DFT results

r²SCAN predicts that Bi₂MgTiO₆ (bismuth magnesium titanate) in No. 146 has a cell volume V (hexagonal axes) of 378.3 Å³ and a number of formula units Z of 3.

r²SCAN predicts that Sc2GaS4 in R-3m has a volume of the unit cell (hexagonal axes) of 1040 Å³, a number of atoms in the cell of 42 and a volume per atom of 24.76 Å³.

SCAN+rVV10 gives CsZnGaF₆ in No. 149 a cell volume V (Z = 1) of 154.3 Å³.

HSE06 gives HfTi₃C₃Si in No. 160 a unit cell volume (hexagonal axes) of 290.9 Å³ and a number of atoms in the cell of 24.

r²SCAN gives Sm₂HgGe₂ in No. 127 a cell volume of 236.4 Å³, a number of formula units Z of 2 and a volume per atom of 23.64 Å³.

r2SCAN+D4 gives YAlC in No. 63 a unit cell volume (Z = 4) of 213.1 Å³.

PBEsol gives HfZrO4 in P21 a unit cell volume (12 atoms) of 137.5 Å³ and a volume per atom of 11.46 Å³.

r²SCAN gives V₂Mn₃Si₂ in No. 71 a unit cell volume (Z = 2) of 190.8 Å³.

SevenNet-l3i5 (machine-learned potential) gives CsAcSe₂ in No. 194 a unit cell volume of 314.3 Å³, a number of atoms in the cell of 8 and a volume per atom of 39.28 Å³.

BLYP predicts that CrRh in No. 51 has a cell volume V of 53.74 Å³ and a number of atoms in the cell of 4.

r²SCAN predicts that CaSO4 in P6222 has a cell volume of 265.5 Å³ and a number of atoms in the cell of 18.

r²SCAN gives Sr2SnBi2 in Cmc21 a conventional cell volume of 732.2 Å³ and a number of atoms in the cell of 20.